Simulation summary

## Ca2Pd3ZnSi4 (P-4m2)
DFT (r2SCAN) results
calcium 3d density of states at the Fermi energy per eV per calcium atom: 0.32
palladium 4d density of states at the Fermi energy per eV per palladium atom: 0.21
zinc 3d density of states at the Fermi energy per eV per zinc atom: 0.018
silicon 3p density of states at the Fermi energy per eV per silicon atom: 0.45

## cubic Ra₃BiO (Pm3̄m)
Eliashberg theory (on r²SCAN's linear response, with PBEsol's spin-orbit correction) results
Sommerfeld constant from r2SCAN with any spin-orbit coupling correction included: 9.03 mJ/(mol K²)
anisotropic Eliashberg Tc with the r2SCAN functional (incl. SOC correction, if any): 0.2 K
EPC constant λ: 0.42
superconducting critical temperature T_c from the isotropic Eliashberg equations: 0.2 K
r2SCAN London penetration depth λ_L in the clean limit, including any SOC correction: 67 nm
intrinsic coherence length ξ_0 (r²SCAN, SOC-corrected where applicable): 2804 nm

## monoclinic NaLi₂ErO₃ (P2₁/c), (100) slab
DFT (r2SCAN) results
surface energy: 0.7 J m-2

## monoclinic Y₄Bi₂PSe (P2/m)
r²SCAN+rVV10 results
optical reflectivity R at 450 nm: 38 %
optical reflectivity R at 550 nm: 33 %
optical reflectivity R at 633 nm: 32 %
optical reflectivity R at 650 nm: 33 %

## CsCoScCl6 (C2)
r²SCAN+U+rVV10 results
mean net atomic charge of Cs from Bader analysis: 0.90 e
mean net atomic charge of Co from Bader analysis: 1.29 e
mean net atomic charge of Sc from Bader analysis: 2.02 e
mean net atomic charge of Cl from Bader analysis: -0.70 e

## tetragonal BaCuSnP (P4/nmm)
r²SCAN+rVV10 results
interband part of Im ε(ω) at a photon energy of 3 eV: 8.9
interband part of Im ε(ω) at a photon energy of 5 eV: 6.3

## orthorhombic Na₂MgS₂ (Ibam)
hybrid DFT (HSE06) results
calculated band gap: 3.8 eV

## orthorhombic BaCeAuTeSe₂ (Cmcm)
r²SCAN+rVV10 results
mean atoms-in-molecules (AIM) basin volume for Ba: 27.9 Å^3
mean atoms-in-molecules (AIM) basin volume for Ce: 21.2 Å^3
mean atoms-in-molecules (AIM) basin volume for Au: 24.8 Å^3
mean atoms-in-molecules (AIM) basin volume for Te: 37.5 Å^3
mean atoms-in-molecules (AIM) basin volume for Se: 35.4 Å^3